r2SCAN+rVV10 gives FeC2N2S2 (P-1) (remark: doubtful) a net moment of 0.00 μB/atom.
GGA-PBEsol predicts that the (0 1 0) surface plane of TaNbMnB4 (Imm2) (6.4 Å film) has a net moment of 0.29 μB/atom.
WC predicts that Mn2NiMg3 (P4/mmm) (on the lattice of Mn2NiAl3) has a net moment of 0.88 μB/atom.
r²SCAN gives NaPd3B (P6/mmm) a net moment of 0.00 μB/atom.
r2SCAN+U predicts that CaMn8O16 (Pc) has a net moment of 0.00 μB/atom.
r²SCAN predicts that Ac3RuO6(BO3) (P6_3) has a net moment of 0.00 μB/atom.
r²SCAN gives BaPt12 (I4/mmm) a net moment of 0.00 μB/atom.
r²SCAN predicts that Cr4Mn2Zn3C3 (C2/c) has a net moment of 0.48 μB/atom.
In experiments on GdCl3 (P63/m), the saturation moment per atom is 1.75 μB. r2SCAN+rVV10 predicts that GdCl3 (Cmcm) has a net moment of 1.75 μB/atom.
r2SCAN+rVV10 gives ZrMnAu4 (C2/m) a net moment of 0.74 μB/atom.
HISS gives the (100) surface of BaCoTe2O8 (C2/m) (4.2 Å film) a net moment of 0.25 μB/atom.
r2SCAN+U predicts that Cu(BF4)F (C2/c) has a net moment of 0.00 μB/atom.